Simulation summary

r2SCAN meta-GGA run on Ba3MgTe2O9 (P-3m1) finished: sunlight absorbed by an opaque piece = 75 %, daylight through a 10 nm film = 91 %, width of hyperbolic range = 0.00 eV, mean interband ε2 from 800 to 2500 nm = 7.9
r2SCAN meta-GGA run on BHf₂InTi (P4/mmm, no. 123) finished: sunlight absorbed by an opaque piece = 52 %, daylight through a 10 nm film = 19 %, width of hyperbolic range = 0.00 eV, mean interband ε2 from 800 to 2500 nm = 17
r2SCAN meta-GGA run on AsSTi (Immm, no. 71) finished: sunlight absorbed by an opaque piece = 49 %, daylight through a 10 nm film = 21 %, width of hyperbolic range = 0.00 eV, mean interband ε2 from 800 to 2500 nm = 16
r²SCAN+U run on Ca2Fe2O7 (Fd-3m) finished: sunlight absorbed by an opaque piece = 59 %, daylight through a 10 nm film = 38 %, mean interband ε2 from 800 to 2500 nm = 13
r²SCAN+rVV10 run on LiPb₂SbSe₄ (Imma, no. 74) finished: sunlight absorbed by an opaque piece = 48 %, daylight through a 10 nm film = 16 %, width of hyperbolic range = 0.00 eV, mean interband ε2 from 800 to 2500 nm = 11
r2SCAN meta-GGA run on HfPSe (Immm, no. 71) finished: sunlight absorbed by an opaque piece = 60 %, daylight through a 10 nm film = 38 %, width of hyperbolic range = 0.00 eV, mean interband ε2 from 800 to 2500 nm = 11
r2SCAN meta-GGA run on BaBiKO₆Po (P2₁/m, no. 11) finished: sunlight absorbed by an opaque piece = 70 %, daylight through a 10 nm film = 77 %, width of hyperbolic range = 0.00 eV, mean interband ε2 from 800 to 2500 nm = 12
r2SCAN meta-GGA run on PPdSc (P2₁/m, no. 11) finished: sunlight absorbed by an opaque piece = 54 %, daylight through a 10 nm film = 21 %, width of hyperbolic range = 0.00 eV, mean interband ε2 from 800 to 2500 nm = 15
r2SCAN meta-GGA run on Ag2MgTeS4 (Imma) finished: sunlight absorbed by an opaque piece = 51 %, daylight through a 10 nm film = 21 %, width of hyperbolic range = 0.00 eV, mean interband ε2 from 800 to 2500 nm = 11
r2SCAN meta-GGA run on Ac₂N₄Sr₃ (C2/m, no. 12) finished: sunlight absorbed by an opaque piece = 72 %, daylight through a 10 nm film = 52 %, width of hyperbolic range = 0.00 eV, mean interband ε2 from 800 to 2500 nm = 5.6
r2SCAN meta-GGA run on AsRhTi (Pnma, no. 62) finished: sunlight absorbed by an opaque piece = 44 %, daylight through a 10 nm film = 19 %, width of hyperbolic range = 0.00 eV, mean interband ε2 from 800 to 2500 nm = 38
r2SCAN meta-GGA run on Ba₂CuPPd₆ (R-3m, no. 166) finished: sunlight absorbed by an opaque piece = 47 %, daylight through a 10 nm film = 30 %, width of hyperbolic range = 0.00 eV, mean interband ε2 from 800 to 2500 nm = 33
r2SCAN meta-GGA run on Ge₂LaLiMg₂ (P-3m1, no. 164) finished: sunlight absorbed by an opaque piece = 52 %, daylight through a 10 nm film = 24 %, width of hyperbolic range = 0.00 eV, mean interband ε2 from 800 to 2500 nm = 15
r2SCAN meta-GGA run on B₂Fe₅MoTi₂ (P4/mbm, no. 127) finished: sunlight absorbed by an opaque piece = 39 %, daylight through a 10 nm film = 9 %, width of hyperbolic range = 0.00 eV, mean interband ε2 from 800 to 2500 nm = 27